formula, method, mean Bader basin volume (Zr) [Å³], mean Bader basin volume (H) [Å³]
tetragonal zirconium dihydride, r2SCAN, 14.3, 6.6